formula & space group & functional & theoretical absorption onset energy minus bandgap [eV] & energy at which direct absorption first reaches 10 per micrometre [eV] & α_direct at λ = 589 nm [per μm] & η_max of an ideal 0.5 μm thick solar cell (direct transitions only) [%] \\
\hline
BaCd2P2 & P-3m1 & r2SCAN+rVV10 shifted to the HSE06 gap & 0.07 & 2.38 & 6.9 & 29.0 \\